V2IrC (space group P6_3/mmc, no. 194) | r2SCAN meta-GGA | cell volume V (8 atoms): 91.04 Å³
LaAgW2O8 (silver lanthanum tungstate) (space group C2/m, no. 12) | r2SCAN meta-GGA | cell volume V (48 atoms): 663.4 Å³ | volume per atom: 13.82 Å³
Hf4CuZnN2 (space group P-6m2, no. 187) | r2SCAN meta-GGA | cell volume V (8 atoms): 121.7 Å³
BaCd2As2 (space group I4/mmm, no. 139) | HSEsol | cell volume V (10 atoms): 255.9 Å³